Computed values

Al₉Cu₁₁ in C2/m was studied in r²SCAN, where its atomic volume equals 13.5 A^3/atom.
RbGeBr2Cl in P4/mmm was studied in r2SCAN+rVV10, where its Ge quadrupolar coupling constant C_Q (absolute value) equals 5.41 MHz, its highest nuclear quadrupole resonance frequency of germanium equals 0.902 MHz, its V_zz(Br) equals 28.4 ×10²¹ V/m², its Br-site field-gradient asymmetry parameter equals 0.04, its Br quadrupolar coupling constant C_Q (absolute value) equals 212 MHz and its highest nuclear quadrupole resonance frequency of bromine equals 106 MHz.
Within r²SCAN, ZrFeAl4 in Pmma (remark: The state that began with all its spins parallel has lost its moments, and lies 16 meV per spin above this order in r2SCAN, which is far less than parallel spins do in the model. So its spins don't follow the model, and none of these values can be relied on) is found to have an AFM ordering temperature (T_N) of 284 K, a magnetic transition temperature from mean-field theory (MFT) of 345 K, a Θ_CW of -312 K, a spin wave (SW) bandwidth W_SW of 381 meV, a maximum spin-wave velocity of 170 km/s and a min. magnon speed of 110 km/s.
La2IrPt3Sn4 in P-4m2 was studied in r²SCAN, where its unscreened intraband plasma energy equals 3.89 eV, its minimum principal-axis bare plasma energy ħω_p,min equals 2.32 eV, its lowest volume plasmon energy E_p equals 12.53 eV, its Q_LSP (−ε′/ε″) at 633 nm equals 0.01, its total solar absorptance of an opaque surface equals 45 % and its VLT (10 nm film) equals 31 %.
ZnErAsO in P4/nmm (at T = 300 K) was studied in r²SCAN, where its median phonon mean free path for heat conduction equals 17 nm, its median group velocity of heat-carrying phonons equals 2.2 km/s and its median lifetime of heat-carrying phonons equals 8.3 ps.
IrRu₅Cr₂ in Amm2 was studied in r²SCAN, where its DOS at the Fermi level (SOC included) equals 0.57 per eV per atom and its cohesive energy including spin-orbit coupling equals 5.52 eV atom⁻¹.
LiSbS₂ in C2/c was studied in r²SCAN, where its atomic volume equals 21.6 A^3/atom.
Within r2SCAN+rVV10 with HSE06 band edges, Agᵢ in AgYTe₂ in P4̄2₁m (in the growth regime where the defect forms most readily) is found to have a formation energy E_f of the defect with charge +1 for a Fermi level at the top of the valence band of 0.07 eV, a formation energy E_f of the defect with charge 0 for a Fermi level at the top of the valence band of 1.49 eV and a formation energy E_f of the defect with charge -1 for a Fermi level at the top of the valence band of 3.50 eV.
Within PBEsol, Al₂ScLa (110) in P4/mmm (5.0 Å thick) is found to have a surface energy per unit area of 1.12 J m-2.
NbVGaC in P-6m2 was studied in r²SCAN, where its computed E_g equals 0.00 eV.
AgCu₂O₁₀S₂ (001) in C2/m (half a plane of AgO₂ termination above S) was studied in r²SCAN, where its Δz of surface Ag (positive away from the slab center) equals -0.30 angstrom.
Rh (100) (Fm3̄m) with a WB (001) (I4₁/amd) overlayer was studied in r2SCAN+rVV10, where its work per unit area to separate the interface into two free surfaces equals 5.22 J m-2, its minimum interfacial distance equals 2.01 angstrom and its contact potential difference equals -0.502 eV.
Within r²SCAN, In₄Pd₂NiSr in R3̄m is found to have a Sr 4d projected DOS at the Fermi level (states/eV per Sr atom) of 0.36, a Ni 3d projected DOS at the Fermi level (states/eV per Ni atom) of 0.50, a Pd 4d projected DOS at the Fermi level (states/eV per Pd atom) of 0.19, an In 5s projected DOS at the Fermi level (states/eV per In atom) of 0.054 and an In 5p projected DOS at the Fermi level (states/eV per In atom) of 0.33.
Ba4Pt9In13 in P-6m2 was studied in r²SCAN, where its ρλ along the worst axis equals 58.4 ×10⁻¹⁶ Ω m².
Mg₃Sr in R3̄m was studied in r²SCAN, where its unscreened intraband plasma energy equals 4.38 eV, its minimum principal-axis bare plasma energy ħω_p,min equals 4.27 eV, its lowest volume plasmon energy E_p equals 9.79 eV, its Q_LSP (−ε′/ε″) at 633 nm equals 1.1, its total solar absorptance of an opaque surface equals 24 % and its VLT (10 nm film) equals 36 %.
Within r²SCAN, RhAg₂F₅ in Cmcm is found to have an E_f of -1.46 eV atom⁻¹.